[r2SCAN+rVV10 with HSE06 band edges] sphalerite zinc telluride, Te vacancy: zero phonon line (hole capture at charge +1) = 1.22 eV, mean phonon energy (hole capture at charge +1) = 12 meV, classical barrier to nonradiative capture (hole capture at charge +1) = 0.07 eV
[r2SCAN with HSE06 band edges] Al₅C₃N in P6₃/mmc, No. 194, Al vacancy, 4f (1/3, 2/3, z) with z = 0.05: zero phonon line (hole capture at charge -3) = 1.37 eV, relaxation energy (hole capture at charge -3) = 0.47 eV, classical barrier to nonradiative capture (hole capture at charge -3) = 0.42 eV, emission peak if radiative (hole capture at charge -3) = 0.89 eV
[r2SCAN with HSE06 band edges] α-trisilicon tetranitride, Rh-for-Si substitution, Wyckoff 6c, x = 0.08, y = 0.51, z = 0: zero phonon line (electron capture at charge 0) = 3.26 eV, relaxation energy (electron capture at charge 0) = 0.69 eV, mean phonon energy (electron capture at charge 0) = 99 meV, lower bound on the Huang Rhys factor (electron capture at charge 0) = 7.0, classical barrier to nonradiative capture (electron capture at charge 0) = 2.41 eV, emission peak if radiative (electron capture at charge 0) = 2.57 eV
[r2SCAN with HSE06 band edges] scheelite-type scandium orthovanadate, Si-for-vanadium substitution: zero phonon line (electron capture at charge 0) = 3.11 eV, relaxation energy (electron capture at charge 0) = 1.04 eV, mean phonon energy (electron capture at charge 0) = 61 meV, lower bound on the Huang Rhys factor (electron capture at charge 0) = 16.9, classical barrier to nonradiative capture (electron capture at charge 0) = 1.03 eV, emission peak if radiative (electron capture at charge 0) = 2.07 eV
[r2SCAN+rVV10 with HSE06 band edges] BiSiTe₃ in R3̄, No. 148, Te vacancy (remark: further charges may be stable): zero phonon line (electron capture at charge +2) = 0.94 eV, relaxation energy (electron capture at charge +2) = 0.77 eV, mean phonon energy (electron capture at charge +2) = 10 meV, lower bound on the Huang Rhys factor (electron capture at charge +2) = 79.2, classical barrier to nonradiative capture (electron capture at charge +2) = 0.01 eV
[r2SCAN with HSE06 band edges] GeO₆Si₂ in C2/c, No. 15, Al-for-Ge substitution (remark: further charges may be stable): zero phonon line (electron capture at charge 0) = 4.13 eV, relaxation energy (electron capture at charge 0) = 1.50 eV, mean phonon energy (electron capture at charge 0) = 84 meV, lower bound on the Huang Rhys factor (electron capture at charge 0) = 17.9, classical barrier to nonradiative capture (electron capture at charge 0) = 1.15 eV, emission peak if radiative (electron capture at charge 0) = 2.63 eV
[r2SCAN with HSE06 band edges] GaN₄PZn₂ in I4̄, No. 82, Mn-for-Zn substitution, 2a position with (x, y, z) = (0, 0, 0): zero phonon line (electron capture at charge +1) = 2.89 eV, relaxation energy (electron capture at charge +1) = 0.55 eV, mean phonon energy (electron capture at charge +1) = 82 meV, lower bound on the Huang Rhys factor (electron capture at charge +1) = 6.8, classical barrier to nonradiative capture (electron capture at charge +1) = 2.47 eV, emission peak if radiative (electron capture at charge +1) = 2.34 eV
[r2SCAN+rVV10 with HSE06 band edges] Cd₃S₂Te in Fdd2, No. 43, interstitial S: zero phonon line (electron capture at charge +1) = 1.47 eV, relaxation energy (electron capture at charge +1) = 0.27 eV, mean phonon energy (electron capture at charge +1) = 29 meV, classical barrier to nonradiative capture (electron capture at charge +1) = 1.32 eV, emission peak if radiative (electron capture at charge +1) = 1.20 eV, emission width at 300 K (electron capture at charge +1) = 0.29 eV
[r2SCAN with HSE06 band edges] Ba2Y2O5 in C2/m, O vacancy, site 2a at 0 0 0 (remark: further charges may be stable): zero phonon line (hole capture at charge +1) = 2.77 eV, mean phonon energy (hole capture at charge +1) = 42 meV
[r2SCAN with HSE06 band edges] Ba2Hf3O8 in C2/m, interstitial Hf (remark: further charges may be stable): zero phonon line (hole capture at charge +3) = 3.95 eV, relaxation energy (hole capture at charge +3) = 0.91 eV, mean phonon energy (hole capture at charge +3) = 63 meV, lower bound on the Huang Rhys factor (hole capture at charge +3) = 14.5, classical barrier to nonradiative capture (hole capture at charge +3) = 2.53 eV, emission peak if radiative (hole capture at charge +3) = 3.04 eV
[r2SCAN+rVV10 with HSE06 band edges] OTeZr in P4/nmm, No. 129, interstitial Zr (remark: further charges may be stable): zero phonon line (electron capture at charge +3) = 0.80 eV, relaxation energy (electron capture at charge +3) = 0.13 eV, mean phonon energy (electron capture at charge +3) = 35 meV, emission peak if radiative (electron capture at charge +3) = 0.67 eV
[r2SCAN+rVV10 with HSE06 band edges] I-copper tungsten sulfide, Mg-for-Cu substitution: zero phonon line (hole capture at charge 0) = 1.43 eV, relaxation energy (hole capture at charge 0) = 0.02 eV, emission peak if radiative (hole capture at charge 0) = 1.41 eV, emission width at 300 K (hole capture at charge 0) = 0.08 eV
[r2SCAN+rVV10 with HSE06 band edges] ordered ZrSe₀.₅S₁.₅ in C2/m, No. 12, interstitial Se (remark: further charges may be stable): zero phonon line (hole capture at charge -2) = 0.77 eV, classical barrier to nonradiative capture (hole capture at charge -2) = 0.07 eV
[r2SCAN with HSE06 band edges] Al₂MgN₄Si in I4̄2m, No. 121, Si vacancy (remark: further charges may be stable): zero phonon line (electron capture at charge +2) = 2.51 eV, relaxation energy (electron capture at charge +2) = 0.89 eV, mean phonon energy (electron capture at charge +2) = 61 meV, lower bound on the Huang Rhys factor (electron capture at charge +2) = 14.6, classical barrier to nonradiative capture (electron capture at charge +2) = 0.74 eV, emission peak if radiative (electron capture at charge +2) = 1.62 eV
[r2SCAN with HSE06 band edges] zircon-type hafnium(IV) silicate, N in an interstitial position: zero phonon line (electron capture at charge 0) = 4.21 eV, relaxation energy (electron capture at charge 0) = 1.58 eV, mean phonon energy (electron capture at charge 0) = 78 meV, lower bound on the Huang Rhys factor (electron capture at charge 0) = 20.1, classical barrier to nonradiative capture (electron capture at charge 0) = 1.10 eV, emission peak if radiative (electron capture at charge 0) = 2.63 eV
[HSE06 hybrid DFT] t-hafnium(IV) oxide, interstitial Hf (remark: further charges may be stable): zero phonon line (hole capture at charge +3) = 4.18 eV, mean phonon energy (hole capture at charge +3) = 60 meV
[r2SCAN+rVV10 with HSE06 band edges] ordered Mg₀.₅Zn₀.₅Se in I4̄2d, No. 122, Se antisite on the Zn site (remark: further charges may be stable): zero phonon line (hole capture at charge -2) = 2.04 eV, relaxation energy (hole capture at charge -2) = 0.51 eV, mean phonon energy (hole capture at charge -2) = 19 meV, lower bound on the Huang Rhys factor (hole capture at charge -2) = 26.6, classical barrier to nonradiative capture (hole capture at charge -2) = 1.14 eV, emission peak if radiative (hole capture at charge -2) = 1.53 eV
[r2SCAN with HSE06 band edges] Cu₂S₂SeSi in Imm2, No. 44, Pm-for-Cu substitution (remark: further charges may be stable): zero phonon line (hole capture at charge 0) = 1.05 eV, relaxation energy (hole capture at charge 0) = 0.50 eV, emission peak if radiative (hole capture at charge 0) = 0.55 eV, emission width at 300 K (hole capture at charge 0) = 0.40 eV
[r2SCAN with HSE06 band edges] ordered Ge₀.₅Si₀.₅O₂ in P3₁21, No. 152, vanadium-for-Ge substitution: zero phonon line (hole capture at charge 0) = 3.44 eV, relaxation energy (hole capture at charge 0) = 1.09 eV, mean phonon energy (hole capture at charge 0) = 108 meV, lower bound on the Huang Rhys factor (hole capture at charge 0) = 10.1, classical barrier to nonradiative capture (hole capture at charge 0) = 1.27 eV, emission peak if radiative (hole capture at charge 0) = 2.36 eV
[r2SCAN+rVV10 with HSE06 band edges] BaMg5Bi4 in P-3m1, Cr on Mg's site, site 2d at 1/3 2/3 0.2: zero phonon line (hole capture at charge -1) = 0.30 eV, relaxation energy (hole capture at charge -1) = 0.14 eV, mean phonon energy (hole capture at charge -1) = 17 meV, lower bound on the Huang Rhys factor (hole capture at charge -1) = 8.4, classical barrier to nonradiative capture (hole capture at charge -1) = 0.05 eV
[r2SCAN+rVV10 with HSE06 band edges] I₅Rb₃Tl₂ in C2/m, No. 12, Sr-for-Rb substitution, on the 4i (0.2, 0, 0.8) site (remark: further charges may be stable): zero phonon line (hole capture at charge 0) = 3.10 eV, relaxation energy (hole capture at charge 0) = 0.96 eV, mean phonon energy (hole capture at charge 0) = 6 meV, lower bound on the Huang Rhys factor (hole capture at charge 0) = 157.3, classical barrier to nonradiative capture (hole capture at charge 0) = 1.20 eV, emission peak if radiative (hole capture at charge 0) = 2.15 eV
[r2SCAN with HSE06 band edges] ordered AlSb₀.₁₂₅As₀.₈₇₅ in F4̄3m, No. 216, Al vacancy, atomic position 16e: 0.13, 0.13, 0.13 (remark: further charges may be stable): zero phonon line (hole capture at charge 0) = 1.04 eV, mean phonon energy (hole capture at charge 0) = 13 meV, emission width at 300 K (hole capture at charge 0) = 0.26 eV
[r2SCAN with HSE06 band edges] ordered In₀.₂₅Al₀.₇₅N in Cm, No. 8, In vacancy: zero phonon line (electron capture at charge 0) = 1.79 eV, relaxation energy (electron capture at charge 0) = 0.47 eV, mean phonon energy (electron capture at charge 0) = 66 meV, lower bound on the Huang Rhys factor (electron capture at charge 0) = 7.2, classical barrier to nonradiative capture (electron capture at charge 0) = 0.92 eV, emission peak if radiative (electron capture at charge 0) = 1.31 eV
[r2SCAN with HSE06 band edges] Al₂O₇Si₂ in C2/c, No. 15, Al antisite on the Si site: zero phonon line (electron capture at charge 0) = 5.53 eV, relaxation energy (electron capture at charge 0) = 1.20 eV, mean phonon energy (electron capture at charge 0) = 82 meV, lower bound on the Huang Rhys factor (electron capture at charge 0) = 14.6, classical barrier to nonradiative capture (electron capture at charge 0) = 3.90 eV, emission peak if radiative (electron capture at charge 0) = 4.33 eV
[r2SCAN+rVV10 with HSE06 band edges] As₃Ge₂Si in C2/m, No. 12, As vacancy, on the 4i (0.34, 0, 0.95) site: zero phonon line (electron capture at charge 0) = 0.74 eV, relaxation energy (electron capture at charge 0) = 0.23 eV, mean phonon energy (electron capture at charge 0) = 21 meV, lower bound on the Huang Rhys factor (electron capture at charge 0) = 11.1, classical barrier to nonradiative capture (electron capture at charge 0) = 0.27 eV, emission peak if radiative (electron capture at charge 0) = 0.51 eV
[r2SCAN with HSE06 band edges] Sn(SO3)2 in P21/c, N on O's site, site 4e at 0.37 0.65 0.58: zero phonon line (electron capture at charge 0) = 1.85 eV, relaxation energy (electron capture at charge 0) = 1.22 eV, mean phonon energy (electron capture at charge 0) = 85 meV, lower bound on the Huang Rhys factor (electron capture at charge 0) = 14.3, classical barrier to nonradiative capture (electron capture at charge 0) = 0.08 eV
[r2SCAN with HSE06 band edges] BBrO₃Pb₂ in P321, No. 150, H in an interstitial position: zero phonon line (hole capture at charge -1) = 2.25 eV, relaxation energy (hole capture at charge -1) = 1.78 eV
[r2SCAN with HSE06 band edges] 2H-carborundum in P6₃mc, No. 186, B-for-C substitution: zero phonon line (electron capture at charge 0) = 2.34 eV, relaxation energy (electron capture at charge 0) = 0.24 eV, mean phonon energy (electron capture at charge 0) = 86 meV, lower bound on the Huang Rhys factor (electron capture at charge 0) = 2.7, classical barrier to nonradiative capture (electron capture at charge 0) = 4.66 eV, emission peak if radiative (electron capture at charge 0) = 2.10 eV
[r2SCAN with HSE06 band edges] BaO₃Sr₂ in Immm, No. 71, O vacancy, 2d position, fractional coordinates 0.5, 0, 0.5 (remark: further charges may be stable): zero phonon line (hole capture at charge +1) = 2.11 eV, relaxation energy (hole capture at charge +1) = 0.62 eV, mean phonon energy (hole capture at charge +1) = 41 meV, lower bound on the Huang Rhys factor (hole capture at charge +1) = 15.1, classical barrier to nonradiative capture (hole capture at charge +1) = 0.88 eV, emission peak if radiative (hole capture at charge +1) = 1.49 eV
[r2SCAN with HSE06 band edges] N₃Sr₂Ta in C2/c, No. 15, Ta vacancy: zero phonon line (electron capture at charge +1) = 1.83 eV, relaxation energy (electron capture at charge +1) = 1.09 eV, emission peak if radiative (electron capture at charge +1) = 0.74 eV, emission width at 300 K (electron capture at charge +1) = 0.62 eV
[r2SCAN with HSE06 band edges] BaSnSi3O9 in P-6c2, Al on Sn's site (remark: further charges may be stable): zero phonon line (electron capture at charge 0) = 3.92 eV, relaxation energy (electron capture at charge 0) = 1.33 eV, mean phonon energy (electron capture at charge 0) = 82 meV, lower bound on the Huang Rhys factor (electron capture at charge 0) = 16.3, classical barrier to nonradiative capture (electron capture at charge 0) = 1.25 eV, emission peak if radiative (electron capture at charge 0) = 2.58 eV
[r2SCAN with HSE06 band edges] Ba₃MgO₉Sb₂ in P6₃/mmc, No. 194, N-for-O substitution, 6h position, fractional coordinates 0.52, 0.04, 0.25: zero phonon line (electron capture at charge 0) = 2.69 eV, mean phonon energy (electron capture at charge 0) = 55 meV